Calculated properties

triclinic Si₅N₂Te₂Cl₁₀ (P1, No. 1) | r²SCAN+D4 | unit cell volume: 562.2 Å³ | number of formula units Z: 1
tetragonal ZnIn₂SiN₄ (I4̄2m, No. 121) | r²SCAN | cell volume V: 203.9 Å³ | number of atoms in the cell: 16
triclinic V₆W (P1̄, No. 2) | PET-OMat-S (machine-learned potential) | unit cell volume: 96.83 Å³ | number of formula units Z: 1
Rb2Mo2O7 (Ama2) | r²SCAN | cell volume: 1576 Å³ | number of formula units Z: 8
CePd2In (P63/mmc) | GGA-PBEsol | cell volume: 162.6 Å³ | number of formula units Z: 2
rhombohedral BaPdZnAl (R3m, No. 160) | PET-OMAD-S (machine-learned potential) | volume of the conventional unit cell (hexagonal axes, Z = 3): 288.4 Å³ | volume per atom: 24.03 Å³
orthorhombic Co₂PtPd₃Ni₆ (Pmm2, No. 25) | GGA-PBE | unit cell volume (12 atoms): 150.5 Å³
triclinic Y₂Pt₂GaSn₂ (P1, No. 1) | PET-MAD-S 1.6 (machine-learned potential) | cell volume V: 148.1 Å³ | number of formula units Z: 1
hexagonal NbCoP (P6₃/mmc, No. 194) | r²SCAN | unit-cell volume: 80.04 Å³ | number of atoms in the cell: 6
hexagonal Nb₄VC₂N₃ (P6̄m2, No. 187) | r²SCAN | unit cell volume: 106.8 Å³ | number of atoms in the cell: 10
Hg2GeSiAs4 (I-4) | rev-vdW-DF2 | cell volume V (16 atoms): 414.7 Å³
tetragonal MgYLa₂O (P4/mmm, No. 123) | SCAN | unit cell volume: 126.5 Å³ | number of formula units Z: 1